Calculated properties

r²SCAN run on Rh₄PdPt₈ (C2/m, #12) finished: μ_Pd = 0.32 Bohr magnetons
r²SCAN run on K3NpO2F5 (I41/a) finished: μ_Np = 0.80 Bohr magnetons, μ_O = -0.04 Bohr magnetons
r²SCAN run on Sc₂MnIn (P4/mmm, #123) finished: μ_Sc = -0.30 Bohr magnetons, μ_Mn = 3.95 Bohr magnetons
r²SCAN run on MnPt₁₂Cu₃ (P4/mmm, #123) finished: μ_Mn = 4.07 Bohr magnetons
r²SCAN run on V₃FePt₆ (P2₁/m, #11) finished: μ_Fe = -3.22 Bohr magnetons
r²SCAN run on TiCo₄Pt (F4̄3m, #216) finished: μ_Ti = -0.75 Bohr magnetons, μ_Co = 1.90 Bohr magnetons, μ_Pt = 0.24 Bohr magnetons
r2SCAN+rVV10 run on RaGdCl₅ (C2/c, #15) finished: μ_Gd = 6.96 Bohr magnetons
r2SCAN+U run on CeMnPuO₆ (P4₂nm, #102) finished: μ_Ce = 0.07 Bohr magnetons, μ_Mn = 3.38 Bohr magnetons, μ_Pu = 2.81 Bohr magnetons
r²SCAN run on MoCr (Pm3̄m, #221) finished: μ_Mo = -0.51 Bohr magnetons, μ_Cr = 0.82 Bohr magnetons
r2SCAN+rVV10 run on VTeSe₄ (C2/m, #12) finished: μ_V = 1.52 Bohr magnetons
r2SCAN+U run on Cs2NaPuF6 (Fm-3m) finished: μ_Pu = 4.36 Bohr magnetons
r2SCAN+rVV10 run on MnTaS4 (C2/m) finished: μ_Mn = 3.53 Bohr magnetons, μ_Ta = 0.14 Bohr magnetons